Calculated properties

monoclinic Bi1 Cu1 O1 Se2 Sr1 (P2_1/m) by r²SCAN -> isochoric heat capacity (50 K) 63.0 J/(mol K), isochoric heat capacity (100 K) 105.0 J/(mol K), isochoric heat capacity (200 K) 131.4 J/(mol K), isochoric heat capacity (298 K) 140.4 J/(mol K), isochoric heat capacity (600 K) 147.0 J/(mol K), isochoric heat capacity (1000 K) 148.8 J/(mol K)
Hf6Co16Si7 (Fm-3m) by r²SCAN -> isochoric heat capacity (50 K) 104 J/(mol K), isochoric heat capacity (100 K) 328 J/(mol K), isochoric heat capacity (200 K) 563 J/(mol K), isochoric heat capacity (298 K) 641 J/(mol K), isochoric heat capacity (600 K) 702 J/(mol K), isochoric heat capacity (1000 K) 716 J/(mol K)
monoclinic Li3 O4 Sb1 (P2/c) by r²SCAN -> isochoric heat capacity (50 K) 11.2 J/(mol K), isochoric heat capacity (100 K) 45.6 J/(mol K), isochoric heat capacity (200 K) 112.8 J/(mol K), isochoric heat capacity (298 K) 148.8 J/(mol K), isochoric heat capacity (600 K) 184.0 J/(mol K), isochoric heat capacity (1000 K) 193.6 J/(mol K)
triclinic Co1 O8 V3 (P1) by r²SCAN+U -> isochoric heat capacity (50 K) 23 J/(mol K), isochoric heat capacity (100 K) 82 J/(mol K), isochoric heat capacity (200 K) 172 J/(mol K), isochoric heat capacity (298 K) 220 J/(mol K), isochoric heat capacity (600 K) 272 J/(mol K), isochoric heat capacity (1000 K) 289 J/(mol K)